formula & symmetry & case & theory & result \\
\hline
C8H10CdK2N2 & C2/c & electrons & r²SCAN + spin-orbit coupling & Seebeck coefficient at 900 K (doping 1e+18 per cm³) -769 μV/K; Seebeck coefficient at 900 K (doping 1e+19 per cm³) -571 μV/K; Seebeck coefficient at 900 K (doping 1e+20 per cm³) -373 μV/K; Seebeck coefficient at 900 K (doping 1e+21 per cm³) -178 μV/K \\
tetragonal Zn$_{3}$Pt$_{12}$Ti & P4/mmm, no. 123 & - & DFT (r2SCAN) & electrons per atom (filled shells, Ti 3d) 2.8; band centre from the Fermi level (filled shells, Ti 3d) -2.99 eV; electrons per atom (filled shells, Pt 5d) 9.0; band centre from the Fermi level (filled shells, Pt 5d) -3.46 eV; electrons per atom (filled shells, Zn 3d) 10; band centre from the Fermi level (filled shells, Zn 3d) -7.06 eV \\
monoclinic Al$_{2}$Sr$_{3}$As$_{4}$ & C2/c, no. 15 & at 1 GPa & DFT (r2SCAN) & lowest optical phonon at the zone centre (negative if imaginary) 58.65 cm⁻¹; mean electronic relative permittivity 8.014; long-wavelength refractive index (mean over directions) 2.831 \\
orthorhombic BeCdSe$_{2}$ & Pna2$_{1}$, no. 33 & - & r²SCAN+rVV10 & formation energy -0.81 eV/atom \\